r²SCAN gives LaNi2Ga5 (space group Immm, #71) an electrons per atom (filled shells, Ga 4s) of 1.1, a band centre from the Fermi level (filled shells, Ga 4s) of -6.75 eV, an electrons per atom (filled shells, Ga 4p) of 2.1 and a band centre from the Fermi level (filled shells, Ga 4p) of -3.77 eV. r2SCAN+rVV10 gives TlH2SCl (space group Pmma) an electrons per atom (filled shells, Tl 6s) of 2.0, a band centre from the valence band top (filled shells, Tl 6s) of -3.58 eV, an electrons per atom (filled shells, Tl 6p) of 0.7, an electrons per atom (filled shells, H 1s) of 0.6, a band centre from the valence band top (filled shells, H 1s) of -5.62 eV and an electrons per atom (filled shells, S 3p) of 4.4. r²SCAN gives Ag9InGa2 (space group P4/mmm, #123) an electrons per atom (filled shells, Ga 4s) of 1.5, a band centre from the Fermi level (filled shells, Ga 4s) of -6.37 eV, an electrons per atom (filled shells, Ga 4p) of 2.5 and a band centre from the Fermi level (filled shells, Ga 4p) of -3.34 eV. r²SCAN gives full-Heusler Ni2ZrIn an electrons per atom (filled shells, In 5p) of 2.6 and a band centre from the Fermi level (filled shells, In 5p) of -3.21 eV. r2SCAN+rVV10 gives RbAgHgCl5 (space group C2/c, #15) an electrons per atom (filled shells, Rb 4p) of 6.0, a band centre from the Fermi level (filled shells, Rb 4p) of -9.59 eV, an electrons per atom (filled shells, Ag 4d) of 9.5, a band centre from the Fermi level (filled shells, Ag 4d) of -3.39 eV, an electrons per atom (filled shells, Hg 5d) of 9.9 and a band centre from the Fermi level (filled shells, Hg 5d) of -6.28 eV. r2SCAN+U+rVV10 predicts that CsBaCo2Br8 (space group P-1) has an electrons per atom (filled shells, Br 4p) of 5.6 and a band centre from the valence band top (filled shells, Br 4p) of -1.46 eV. r²SCAN gives La4Pd12P (space group I4mm, #107) an electrons per atom (filled shells, La 5d) of 2.1, a band centre from the Fermi level (filled shells, La 5d) of -3.44 eV, an electrons per atom (filled shells, La 4f) of 0.2, a band centre from the Fermi level (filled shells, La 4f) of -2.98 eV, an electrons per atom (filled shells, Pd 4d) of 9.3 and a band centre from the Fermi level (filled shells, Pd 4d) of -3.38 eV. r²SCAN gives ordered Na0.5Li0.5Te0.5S1.5 (space group P2_1/m, #11) an electrons per atom (filled shells, Te 5s) of 1.9, a band centre from the valence band top (filled shells, Te 5s) of -11.10 eV, an electrons per atom (filled shells, Te 5p) of 3.0, an electrons per atom (filled shells, S 3p) of 4.9 and a band centre from the valence band top (filled shells, S 3p) of -2.16 eV. r²SCAN gives Y3NiGa2 (space group Pnma, #62) an electrons per atom (filled shells, Y 4d) of 2.0, a band centre from the Fermi level (filled shells, Y 4d) of -1.72 eV, an electrons per atom (filled shells, Ni 3d) of 8.8, a band centre from the Fermi level (filled shells, Ni 3d) of -1.95 eV, an electrons per atom (filled shells, Ga 4s) of 1.2 and a band centre from the Fermi level (filled shells, Ga 4s) of -6.31 eV. r²SCAN gives Zr5Pb3Sb (space group P63/mcm) an electrons per atom (filled shells, Sb 5s) of 1.5, a band centre from the Fermi level (filled shells, Sb 5s) of -10.52 eV, an electrons per atom (filled shells, Sb 5p) of 3.5 and a band centre from the Fermi level (filled shells, Sb 5p) of -3.91 eV. r²SCAN gives Al2GeSe4 (space group Cccm, #66) an electrons per atom (filled shells, Al 3p) of 1.7, an electrons per atom (filled shells, Ge 4s) of 2.0, a band centre from the valence band top (filled shells, Ge 4s) of -6.94 eV, an electrons per atom (filled shells, Ge 4p) of 1.6, an electrons per atom (filled shells, Se 4p) of 4.6 and a band centre from the valence band top (filled shells, Se 4p) of -2.20 eV. r²SCAN predicts that Ba5Zn4In (space group P4/mmm, #123) has an electrons per atom (filled shells, In 5p) of 2.7 and a band centre from the Fermi level (filled shells, In 5p) of -0.95 eV. r²SCAN predicts that Ca6Ni2Ag (space group Immm) has an electrons per atom (filled shells, Ni 3d) of 9.2, a band centre from the Fermi level (filled shells, Ni 3d) of -1.47 eV, an electrons per atom (filled shells, Ag 4d) of 9.9 and a band centre from the Fermi level (filled shells, Ag 4d) of -4.77 eV. r2SCAN+rVV10 gives Y3AlTe6 (space group Cmc2_1, #36) an electrons per atom (filled shells, Y 4d) of 1.8, an electrons per atom (filled shells, Al 3p) of 1.8, an electrons per atom (filled shells, Te 5s) of 1.7, a band centre from the valence band top (filled shells, Te 5s) of -10.66 eV, an electrons per atom (filled shells, Te 5p) of 4.6 and a band centre from the valence band top (filled shells, Te 5p) of -2.17 eV. r2SCAN+rVV10 gives RbTlZn2Cl8 (space group P-1) an electrons per atom (filled shells, Rb 4p) of 6.0, a band centre from the valence band top (filled shells, Rb 4p) of -8.66 eV, an electrons per atom (filled shells, Tl 6s) of 1.1, a band centre from the valence band top (filled shells, Tl 6s) of -5.80 eV, an electrons per atom (filled shells, Tl 6p) of 1.3 and an electrons per atom (filled shells, Zn 3d) of 10. r²SCAN gives La2Ir5Ge3 (space group Ibam, #72) an electrons per atom (filled shells, Ge 4s) of 1.4, a band centre from the Fermi level (filled shells, Ge 4s) of -9.58 eV, an electrons per atom (filled shells, Ge 4p) of 2.7 and a band centre from the Fermi level (filled shells, Ge 4p) of -4.13 eV.